DFT results

Crystal  Space group  Functional  Result
Pd₂MgAl  P4/mmm  PET-OMAD-S (machine-learned potential)  volume of the conventional unit cell (4 atoms) 58.62 Å³; volume per atom 14.66 Å³
KBa₂NiCl₃  P4/mmm  r²SCAN+rVV10  volume of the conventional unit cell 236.0 Å³; number of atoms in the cell 7; volume per atom 33.71 Å³
G-phase Mn₆Ni₁₆Si₇  -  DFT-r2SCAN  volume of the conventional unit cell 1347 Å³; number of formula units Z 4
Rb₂AgIBr₂  Pnma  HSEsol  volume of the conventional unit cell 881.3 Å³; number of formula units Z 4